We ran r²SCAN with hybrid band edges on a-SiO₂ on top of 1L MoS₂ (remark: a learned potential made the glass; this method failed its lab check) and found that its VBO (barrier for holes) is 4.207 eV.

We ran r²SCAN with HSE06 band edges on the interface between AlIr and a-SiO₂ (remark: a learned potential made the glass; doubtful) and found that its p-type Schottky barrier is 5.09 eV.

When P-62m TaN(10-11) on Pm-3m CsPbF3(100) is calculated with r²SCAN+rVV10 with HSE06 band edges (remark: this method failed a lab check: a barrier's change between two metals on one substrate), the p-type Schottky barrier is 1.48 eV.

We ran r²SCAN with hybrid band edges on amorphous Al0.8Hf0.2O0.97N0.42 on GaN (remark: a learned potential made the glass) and found that its VBO (barrier for holes) is 0.286 eV.

When a-Ca₀.₇Si₀.₃O₁.₃ on top of GaN is calculated with r²SCAN with hybrid band edges (remark: a learned potential made the glass), the VBO (barrier for holes) is 0.871 eV.

We ran r²SCAN with hybrid band edges on amorphous GeO2 on GaN (remark: a learned potential made the glass) and found that its VBO (barrier for holes) is 2.41 eV.

We ran r²SCAN with HSE06 band edges on crystalline NbTiN2 on amorphous ZrO2 with 4.5 O/nm² between them (remark: a learned potential made the glass; doubtful) and found that its p-type Schottky barrier is 3.357 eV.

When crystalline Zr3WC4 on amorphous HfO2 with 4.5 O/nm² between them is calculated with r²SCAN with HSE06 band edges (remark: a learned potential made the glass; doubtful), the p-type Schottky barrier is 4.277 eV.

We ran r²SCAN with HSE06 band edges on the interface between crystalline Nb₃Pd and a-HfO₂ (remark: a learned potential made the glass; doubtful) and found that its p-type Schottky barrier is 3.929 eV.

When the interface between crystalline W₃Zn and a-Al₂O₃, with 2 O/nm² at the interface is calculated with r²SCAN with HSE06 band edges (remark: a learned potential made the glass; doubtful), the p-type Schottky barrier is 4.259 eV.

When FeZn on amorphous ZrO2 is calculated with r²SCAN with HSE06 band edges (remark: a learned potential made the glass; doubtful), the p-type Schottky barrier is 4.072 eV.

We ran r²SCAN+rVV10 with HSE06 band edges on 1L Bi₂Se₃ contacted by Pb (111) (remark: this method failed a lab check: a barrier's change between two contacts, against spectra) and found that its p-type Schottky barrier is 1.75 eV.